Computed values

[DFT-r2SCAN] monoclinic BiSbTe3 in No. 10, Sb(3d) photoemission peak, reference: antimony, in space group 166: VBM-referenced binding energy (BE) = 528.61 eV, chemical shift of the core level = 0.41 eV, initial-state component of the XPS chemical shift = 0.14 eV, core-hole screening contribution to the binding energy shift = 0.26 eV
[DFT-HSE06] tetragonal BaLa2PtO5 (barium lanthanum platinum oxide) in No. 127, La(3d5/2) photoemission peak: VBM-referenced binding energy (BE) = 827.15 eV
[DFT-HSE06] M-gadolinium tantalate, Ta(4f7/2) photoemission peak: VBM-referenced binding energy (BE) = 22.48 eV
[DFT-r2SCAN] zincblende indium antimonide in No. 216, In(3d) photoemission peak, reference: indium, in space group 139: VBM-referenced binding energy (BE) = 444.11 eV, chemical shift of the core level = 0.21 eV, initial-state component of the XPS chemical shift = -0.16 eV, core-hole screening contribution to the binding energy shift = 0.37 eV
[DFT-HSE06] monoclinic Ca3CuRhO6 (calcium copper rhodium oxide) in No. 15, Ca(2p3/2) photoemission peak: VBM-referenced binding energy (BE) = 343.46 eV
[DFT-HSE06] n = 3 Ruddlesden–Popper Sr4Ti3O10, O(1s) photoemission peak: VBM-referenced binding energy (BE) = 526.39 eV
[DFT-HSE06] monoclinic Ca3V2O8 (calcium orthovanadate) in No. 12, Ca(2p3/2) photoemission peak: VBM-referenced binding energy (BE) = 343.12 eV
[DFT-r2SCAN] trigonal BaZnO2 (barium zincate) in No. 152, Zn(2p) photoemission peak, reference: zinc, in space group 194: VBM-referenced binding energy (BE) = 1019.80 eV, chemical shift of the core level = -2.00 eV, initial-state component of the XPS chemical shift = -3.81 eV, core-hole screening contribution to the binding energy shift = 1.81 eV